DFT results

Sc2ZrAu4Zn2 in Amm2
functional: r2SCAN
L*: 80
CIELAB red-green coordinate a*: 0.00
b*: 7
CIELAB chroma: 7

CeCo3B2 in P6/mmm, hexagonal
functional: r2SCAN
imaginary part of the interband dielectric function at 3 eV: 15
imaginary part of the interband dielectric function at 5 eV: 9.3

RbCeBeSe4 in P21/m, monoclinic
functional: r²SCAN+rVV10
Ce magnetic moment: 0.35 μB

Sc2MgO4 in R3m, rhombohedral
functional: PBEsol0
calculated bandgap: 5.27 eV

glassy Y2O3-doped Al2O3 (23 mol% Y2O3)
functional: r²SCAN+rVV10
remark: a learned potential made the glass
volumetric mass density: 3.658 g/cm^3
Young modulus: 131.059 GPa
mean cation coordination number: 4.933
average distance between bonded atoms: 1.951 Å
formation energy per atom (E_form): -3.375 eV/atom

PuB2C in R-3m
functional: r2SCAN
magnetisation μ0M: 0.44 T
spin polarization of the density of states at the Fermi level: 34 %

Ti3Ni4Al in P4/mmm, tetragonal
functional: r2SCAN
average Bader charge of Ti: 1.37 e
average Bader charge of Ni: -1.38 e
average Bader charge of Al: 1.41 e

chalcopyrite ZnSiP2 in I-42d, tetragonal
functional: r2SCAN
combined compliance S11 + S12 (0 K): 6.77 1/TPa
0 K compliance matrix element S13: -3.08 1/TPa
0 K compliance matrix element S33: 9.65 1/TPa

FrSr2AtO6 in R3, rhombohedral
functional: r2SCAN
energy above the convex hull: 57 meV per atom
ρ_calc: 6.10 g/cm^3
heat of formation with spin-orbit effects included: -1.598 eV/atom

Sr6AlMo3O14 in C2
functional: r²SCAN+U
net spin moment: 0.00 μ_B/atom

zeta phase FeZn13(100) surface, top layer Zn, then 2 Zn
functional: r2SCAN
Δz of surface Zn (positive away from the slab center): -0.32 Å

HfRhZn2 in Pmmn, orthorhombic
functional: r2SCAN
elastic stiffness C44: 72.9 GPa
elastic stiffness C55: 44.1 GPa
elastic stiffness C66: 57.3 GPa